First-principles data

| crystal | symmetry | theory | result |
|---|---|---|---|
| Ga$_{3}$AuCa | I4mm | r²SCAN | imaginary part of the dielectric constant due to interband transitions at 0.5 eV 28; imaginary part of the dielectric constant due to interband transitions at 0.75 eV 12; imaginary part of the dielectric constant due to interband transitions at 1 eV 12; imaginary part of the dielectric constant due to interband transitions at 1.25 eV 18; imaginary part of the dielectric constant due to interband transitions at 1.5 eV 29; imaginary part of the dielectric constant due to interband transitions at 2 eV 24 |
| Ga$_{8}$Mg$_{3}$ | C2/m | r²SCAN | imaginary part of the dielectric constant due to interband transitions at 3 eV 11; imaginary part of the dielectric constant due to interband transitions at 5 eV 2.2 |
| GaNi$_{2}$Ba$_{2}$ | C2/c | r²SCAN | imaginary part of the dielectric constant due to interband transitions at 3 eV 9.2; imaginary part of the dielectric constant due to interband transitions at 5 eV 4.4 |
| Mn$_{2}$MoTa$_{3}$ | P4/mmm | r²SCAN | imaginary part of the dielectric constant due to interband transitions at 0.5 eV 18; imaginary part of the dielectric constant due to interband transitions at 0.75 eV 30; imaginary part of the dielectric constant due to interband transitions at 1 eV 29; imaginary part of the dielectric constant due to interband transitions at 1.25 eV 26; imaginary part of the dielectric constant due to interband transitions at 1.5 eV 29; imaginary part of the dielectric constant due to interband transitions at 2 eV 33 |
| ordered RhGa$_{0.2}$Al$_{0.8}$ | P4/mmm | r²SCAN | imaginary part of the dielectric constant due to interband transitions at 0.5 eV 13; imaginary part of the dielectric constant due to interband transitions at 0.75 eV 21; imaginary part of the dielectric constant due to interband transitions at 1 eV 21; imaginary part of the dielectric constant due to interband transitions at 1.25 eV 19; imaginary part of the dielectric constant due to interband transitions at 1.5 eV 17; imaginary part of the dielectric constant due to interband transitions at 2 eV 13 |
| ZnNi$_{8}$Y$_{3}$ | R3m | r²SCAN | imaginary part of the dielectric constant due to interband transitions at 0.5 eV 72; imaginary part of the dielectric constant due to interband transitions at 0.75 eV 70; imaginary part of the dielectric constant due to interband transitions at 1 eV 44; imaginary part of the dielectric constant due to interband transitions at 1.25 eV 38; imaginary part of the dielectric constant due to interband transitions at 1.5 eV 30; imaginary part of the dielectric constant due to interband transitions at 2 eV 20 |
| GaMn$_{6}$CrN$_{2}$ | P4/mmm | r²SCAN | imaginary part of the dielectric constant due to interband transitions at 0.5 eV 35; imaginary part of the dielectric constant due to interband transitions at 0.75 eV 24; imaginary part of the dielectric constant due to interband transitions at 1 eV 21; imaginary part of the dielectric constant due to interband transitions at 1.25 eV 18; imaginary part of the dielectric constant due to interband transitions at 1.5 eV 16; imaginary part of the dielectric constant due to interband transitions at 2 eV 14 |
| Sn$_{2}$CuAgS$_{4}$ | Fmm2 | r²SCAN | imaginary part of the dielectric constant due to interband transitions at 0.5 eV 10; imaginary part of the dielectric constant due to interband transitions at 0.75 eV 3.2; imaginary part of the dielectric constant due to interband transitions at 1 eV 3.7; imaginary part of the dielectric constant due to interband transitions at 1.25 eV 5.2; imaginary part of the dielectric constant due to interband transitions at 1.5 eV 4.3; imaginary part of the dielectric constant due to interband transitions at 2 eV 3.1 |